First-principles data

[PBEsol] ordered Hf0.5Zr0.5O2 (I-4m2): lowest zone-centre optic mode frequency (negative when imaginary) = 124.8 1/cm, orientation-averaged phonon thermal conductivity at room temperature = 13.75 W/m·K, lattice thermal conductivity κ_⊥ (normal to c) at room temperature = 17.07 W/m·K, lattice thermal conductivity in the c direction at room temperature = 7.092 W/m·K, isotopically pure lattice thermal conductivity κ_pure at room temperature, averaged over x, y and z = 13.84 W/m·K
[SevenNet-0+D3(BJ) (machine-learned potential)] InGa4P3As2 (R3m), +1.5% uniaxial strain along [11-20]: lowest zone-centre optic mode frequency (negative when imaginary) = 38.62 1/cm
[r2SCAN] SnMgO3 (P21/m): lowest zone-centre optic mode frequency (negative when imaginary) = 92.90 1/cm
[GAM] BiInTe2 (R-3m): lowest zone-centre optic mode frequency (negative when imaginary) = -30.36 1/cm
[rVV10] ZrY2N2 (R-3m): lowest zone-centre optic mode frequency (negative when imaginary) = 102.3 1/cm
[PET-OMAD-S (machine-learned potential)] AlCsSe3 (Cc), +0.8% biaxial strain in the (001) plane: lowest zone-centre optic mode frequency (negative when imaginary) = 29.81 1/cm
[PET-OMAD-S (machine-learned potential)] Cu7Ir (P4/mmm): lowest zone-centre optic mode frequency (negative when imaginary) = 110.1 1/cm
[r2SCAN+D3(BJ)] InAl4Sb5 (I-4m2): lowest zone-centre optic mode frequency (negative when imaginary) = 42.44 1/cm, mean electronic dielectric constant ε_∞ = 10.79, directionally averaged long-wavelength refractive index = 3.285